r2SCAN meta-GGA run on La2Lu5Ru2Rh2 (space group No. 139) finished: volume of the conventional unit cell (Z = 2) = 498.3 Å³, volume per atom = 22.65 Å³
SCAN+rVV10 run on indium sulfide (space group No. 60) finished: unit cell volume (20 atoms) = 426.0 Å³, volume per atom = 21.30 Å³
r2SCAN meta-GGA run on Ni3Ge2 (space group No. 166) finished: unit cell volume (hexagonal axes, 30 atoms) = 388.5 Å³
GGA-PBEsol run on La3N2S (space group P-3m1) finished: unit-cell volume (6 atoms) = 120.4 Å³
r2SCAN meta-GGA run on B4PAs2Sb (space group Pmm2) finished: volume of the conventional unit cell = 113.4 Å³, number of formula units Z = 1
r2SCAN+rVV10 run on SiTe3 (space group No. 140) finished: unit cell volume (Z = 4) = 565.4 Å³, volume per atom = 35.34 Å³
r2SCAN+rVV10 run on Rb3Te2S (space group P-62m) finished: unit cell volume = 505.3 Å³, number of atoms in the cell = 12
GGA-PBEsol run on In3PAsBi (space group No. 44) finished: unit cell volume = 361.6 Å³, number of formula units Z = 2
r2SCAN meta-GGA run on RbAlO2 (space group I-42d) finished: unit cell volume = 247.4 Å³, number of formula units Z = 4, volume per atom = 15.46 Å³
r2SCAN+rVV10 run on Ag8Cd3Sn4VSe12S4 (space group No. 8) finished: volume of the unit cell = 1685 Å³, number of formula units Z = 2
HSE06 hybrid DFT run on tungsten diboride (space group No. 166) finished: cell volume V (hexagonal axes) = 162.9 Å³, number of formula units Z = 6
r2SCAN meta-GGA run on BaHgS2 (space group Pmc21) finished: volume of the unit cell (16 atoms) = 455.0 Å³
r2SCAN meta-GGA run on BaMgGe (space group P4/nmm) finished: unit-cell volume (6 atoms) = 172.5 Å³
PET-MAD-S 1.6 (machine-learned potential) run on RbMgH2F (space group P4/mmm) finished: cell volume V = 67.82 Å³, number of formula units Z = 1, volume per atom = 13.56 Å³
r2SCAN meta-GGA run on CaMgPd (space group No. 189) finished: unit cell volume (9 atoms) = 200.6 Å³
r2SCAN+rVV10 run on AgGa5Te8 (space group No. 111) finished: unit-cell volume (14 atoms) = 429.5 Å³
r2SCAN meta-GGA run on LuInV2O8 (space group No. 119) finished: conventional cell volume (Z = 2) = 299.6 Å³
r2SCAN+U run on Li2Mn3P9O28 (space group P-1) finished: cell volume V (42 atoms) = 476.7 Å³, volume per atom = 11.35 Å³
r2SCAN meta-GGA run on BaLa2ZnS5 (space group No. 140) finished: cell volume V = 877.0 Å³, number of formula units Z = 4
r2SCAN meta-GGA run on LaCu2Sb2 (space group No. 63) finished: unit cell volume (20 atoms) = 448.8 Å³
r2SCAN meta-GGA run on Ho2Ir (space group Pnma) finished: conventional cell volume (12 atoms) = 282.7 Å³
SevenNet-0 (machine-learned potential) run on GeSn2SiO8 (space group No. 47) finished: unit cell volume = 128.3 Å³, number of formula units Z = 1, volume per atom = 10.69 Å³
DFT-LDA run on SrMnSn2 (space group No. 139) (remark: not the ground state; doubtful) finished: unit-cell volume (Z = 4) = 402.9 Å³
r2SCAN meta-GGA run on L21 Cu2ZrAl finished: unit cell volume = 238.7 Å³, number of atoms in the cell = 16
PET-MAD-S 1.6 (machine-learned potential) run on YSc4BN6 (space group No. 156) finished: conventional cell volume (12 atoms) = 164.2 Å³, volume per atom = 13.68 Å³
HSE06 hybrid DFT run on CuSn2 (space group No. 225) finished: unit-cell volume = 267.7 Å³, number of atoms in the cell = 12
r2SCAN meta-GGA run on Rh2CoGa (space group No. 225) finished: unit cell volume = 209.6 Å³, number of atoms in the cell = 16, volume per atom = 13.10 Å³
r2SCAN meta-GGA run on Mg2STe (space group R3m) finished: unit cell volume (hexagonal axes, 24 atoms) = 669.0 Å³
GGA-PBEsol run on ZrGaZn2 (space group No. 139) finished: unit-cell volume (8 atoms) = 131.9 Å³
HSE06 hybrid DFT run on InB3As4 (space group No. 8) finished: volume of the conventional unit cell = 268.4 Å³, number of formula units Z = 2
GGA-PBE run on pyrite-type magnesium ditelluride finished: conventional cell volume = 359.6 Å³, number of atoms in the cell = 12
r2SCAN meta-GGA run on ZnSc5N6 (space group No. 160) finished: cell volume V (hexagonal axes, 36 atoms) = 415.1 Å³